HSE06 predicts that cubic antiperovskite Ca3NP has a calculated smallest direct gap of 1.63 eV.

r2SCAN+U gives Rb2Cr2O(AsO4)2 (space group Pnma) a first-neighbor distance r(As–O) of 1.65 Å, a first-neighbor distance r(Cr–O) of 1.92 Å and a first-neighbor distance r(Rb–O) of 2.68 Å.

HSE06 predicts that MoSeTe5V2 (space group Cm) has a calculated energy gap of 0.30 eV.

r²SCAN gives Ir2Si2Sr (space group I4/mmm) a V/N of 17.9 Å³/atom.